Simulation summary

r2SCAN with HSE06 band edges gives a Pb-on-Bi substitution (Pb_Bi) in Bi6HfO16P2 (space group C2) (Wyckoff 4c, x = 0.01, y = 0, z = 0.35, in the chemical potential limit that most favors the defect) a formation energy with Fermi level at valence band top (charge +1) of 0.86 eV, a formation energy with Fermi level at valence band top (charge 0) of 1.57 eV and a formation energy with Fermi level at valence band top (charge -1) of 2.41 eV.

r2SCAN with HSE06 band edges predicts that a H-site vacancy (V_H) in TlHCO2 (space group Pnna) (in equilibrium with the competing phases the host would decompose into) has a formation energy with Fermi level at valence band top (charge +1) of -1.31 eV, a formation energy with Fermi level at valence band top (charge 0) of 1.30 eV and a formation energy with Fermi level at valence band top (charge -1) of 4.35 eV.

r2SCAN with HSE06 band edges gives a Ga-on-As antisite defect (Ga_As) in GaAs (at the defect's most favorable μ limit) (remark: further charges may be stable) a formation energy with Fermi level at valence band top (charge 0) of 1.45 eV, a formation energy with Fermi level at valence band top (charge -1) of 1.95 eV and a formation energy with Fermi level at valence band top (charge -2) of 2.82 eV.

r2SCAN with HSE06 band edges gives Ag on Zn's site in AgZn2GaO4 (space group I-42m) (in equilibrium with the phases into which the crystal would decompose) a formation energy with Fermi level at valence band top (charge +1) of 0.91 eV, a formation energy with Fermi level at valence band top (charge 0) of 0.81 eV and a formation energy with Fermi level at valence band top (charge -1) of 2.08 eV.

r2SCAN with HSE06 band edges gives a native Ta interstitial (Ta_i) in M-Ta3LiO8 (at the defect's most favorable μ limit) (remark: further charges may be stable) a formation energy with Fermi level at valence band top (charge +5) of -17.36 eV, a formation energy with Fermi level at valence band top (charge +3) of -9.66 eV, a formation energy with Fermi level at valence band top (charge +2) of -5.50 eV and a formation energy with Fermi level at valence band top (charge +1) of -0.88 eV.

r2SCAN+rVV10 with HSE06 band edges predicts that a Li-on-Cd substitution (Li_Cd) in CdCsAsSe3 (space group P2_1/c) (at the defect's most favorable μ limit) (remark: further charges may be stable) has a formation energy with Fermi level at valence band top (charge 0) of 0.70 eV and a formation energy with Fermi level at valence band top (charge -1) of 1.28 eV.

r2SCAN with HSE06 band edges predicts that a F-on-O substitution (F_O) in columbite-type Nb2MgO6 (position 8d, fractional coordinates 0.08, 0.12, 0.59, growth limit with the lowest E_form for this defect) has a formation energy with Fermi level at valence band top (charge +1) of -3.14 eV and a formation energy with Fermi level at valence band top (charge -1) of 5.01 eV.

r2SCAN with HSE06 band edges gives a N-site vacancy (V_N) in AlGa3N4 (space group Pm) (Wyckoff position 1a at (0.88, 0, 0.67), chemical potentials most favourable to the defect) (remark: further charges may be stable) a formation energy with Fermi level at valence band top (charge +3) of -1.14 eV, a formation energy with Fermi level at valence band top (charge +2) of -0.78 eV, a formation energy with Fermi level at valence band top (charge +1) of -0.42 eV, a formation energy with Fermi level at valence band top (charge 0) of 2.79 eV, a formation energy with Fermi level at valence band top (charge -1) of 6.23 eV and a formation energy with Fermi level at valence band top (charge -2) of 10.64 eV.